{"formula": "rhombohedral MnMo2O7", "sg": "R-3", "xc": "r2SCAN meta-GGA", "theoretical density [g/cm3]": 3.10, "E_hull (compound itself excluded from the hull) [meV per atom]": 30, "E_coh [eV/atom]": 5.53}
{"formula": "tetragonal BaMg2Hg2", "sg": "I4/mmm", "xc": "DFT (PBEsol)", "theoretical density [g/cm3]": 7.11, "Fermi-level density of states [per eV per atom]": 0.63}
{"formula": "cubic LaEuAl2O6", "sg": "Fm-3m", "xc": "r2SCAN meta-GGA", "theoretical density [g/cm3]": 6.89, "E_hull (compound itself excluded from the hull) [meV per atom]": 24, "E_coh [eV/atom]": 6.46, "Fermi-level density of states [per eV per atom]": 0.24}
{"formula": "tetragonal RbKInGa2", "sg": "I4/mmm", "xc": "r2SCAN meta-GGA", "theoretical density [g/cm3]": 4.01, "E_hull (compound itself excluded from the hull) [meV per atom]": 10, "E_coh [eV/atom]": 2.17}
{"formula": "monoclinic CaNi2RhO6", "sg": "C2", "xc": "r2SCAN meta-GGA", "theoretical density [g/cm3]": 4.94, "E_hull (compound itself excluded from the hull) [meV per atom]": 1, "E_coh [eV/atom]": 4.89}
{"formula": "orthorhombic CsKPdAs2", "sg": "Cmcm", "xc": "r2SCAN meta-GGA", "theoretical density [g/cm3]": 4.67, "E_hull (compound itself excluded from the hull) [meV per atom]": -20, "E_coh [eV/atom]": 2.93}
{"formula": "hexagonal YCd2", "sg": "P6/mmm", "xc": "DFT (PBEsol)", "theoretical density [g/cm3]": 7.44, "Fermi-level density of states [per eV per atom]": 0.70}
{"formula": "chalcopyrite MgGeAs2", "xc": "r2SCAN meta-GGA", "theoretical density [g/cm3]": 4.14}